AgAl3Fe2 [P4/mmm, tetragonal] was studied in PET-OMat-S (machine-learned potential), where its unit cell volume equals 80.30 Å³, its number of formula units Z equals 1 and its volume per atom equals 13.38 Å³. TaSiCSn [Pmm2] was studied in PET-OMat-S (machine-learned potential), where its unit cell volume equals 68.35 Å³, its number of formula units Z equals 1 and its volume per atom equals 17.09 Å³. SrSnSe2 [Cm] was studied in LDA, where its unit cell volume equals 220.2 Å³ and its number of atoms in the cell equals 8. Within PBEsol, Zr4CuGa [P4/mcc] is found to have a unit cell volume (12 atoms) of 228.6 Å³. Au4Ga3InY2 [P-4m2, tetragonal] was studied in r2SCAN, where its unit cell volume equals 203.5 Å³ and its number of formula units Z equals 1. antiperovskite Sc3BIn [Pm-3m] was studied in r2SCAN, where its unit cell volume (Z = 1) equals 103.0 Å³. Within MEAM (force field), CrNi8 [I4/mmm, tetragonal] is found to have a unit cell volume (Z = 2) of 198.2 Å³. Within PBEsol, BrClSr [P4/nmm, tetragonal] is found to have a unit cell volume of 164.8 Å³ and a number of atoms in the cell of 6. Within PBE, magnesium monosulfide [F-43m, cubic] is found to have a unit cell volume (Z = 4) of 189.3 Å³ and a volume per atom of 23.66 Å³. Within vdW-DF-cx, Cs3Sb2I9 [P-3m1] is found to have a unit cell volume (Z = 1) of 625.1 Å³. Sc3B4C [C2/m] was studied in r2SCAN, where its unit cell volume (Z = 8) equals 677.8 Å³ and its volume per atom equals 10.59 Å³. Ba2B10O17 [P-1] was studied in PBE+D3, where its unit cell volume (58 atoms) equals 633.9 Å³. InIrNiZr [F-43m, cubic] was studied in r2SCAN, where its unit cell volume (Z = 4) equals 264.2 Å³. Within r2SCAN, CdPbSTe [Cm, monoclinic] is found to have a unit cell volume (16 atoms) of 437.9 Å³. Within MACE-MPA-0 (machine-learned potential), WCo7 [Fm-3m] is found to have a unit cell volume (Z = 4) of 364.2 Å³. Mo2CSi [R-3m] was studied in PET-MAD-S 1.6 (machine-learned potential), where its unit cell volume (hexagonal axes, 12 atoms) equals 152.6 Å³. CsLaCl4 [R-3m] was studied in PBE, where its unit cell volume (hexagonal axes) equals 621.9 Å³ and its number of formula units Z equals 3. Within HSE06, AgAlY [Imm2, orthorhombic] is found to have a unit cell volume (12 atoms) of 260.3 Å³ and a volume per atom of 21.69 Å³. Ga2O7Si2 [C2/m, monoclinic] was studied in PBEsol+D3, where its unit cell volume (22 atoms) equals 227.9 Å³ and its volume per atom equals 10.36 Å³. Within r2SCAN, cubic double perovskite barium magnesium tungstate is found to have a unit cell volume of 533.2 Å³ and a number of atoms in the cell of 40. Within MACE-MPA-0 (machine-learned potential), BiKO6Ti2 [C2/m, monoclinic] is found to have a unit cell volume (20 atoms) of 336.8 Å³. Within PW91, AuCu3Ge4 [P2/m] is found to have a unit cell volume (Z = 1) of 137.0 Å³. Within SevenNet-l3i5 (machine-learned potential), Cu8O2SeS [F-43m] is found to have a unit cell volume of 808.6 Å³, a number of atoms in the cell of 48 and a volume per atom of 16.85 Å³. Within r2SCAN, SrEuPt2P2 [P-3m1] is found to have a unit cell volume (Z = 1) of 127.9 Å³ and a volume per atom of 21.31 Å³.